With PET-OMAD-S+D3(BJ) (machine-learned potential), we obtain for Mo2SSe3 in Pmn21 a unit cell volume of 217.1 Å³ and a number of formula units Z of 2.